First-principles data

gold gallium zirconium oxide AuGaZrO₄ (C2/c, No. 15) | r2SCAN+rVV10 | magnetic moment per atom 0.00 μB per atom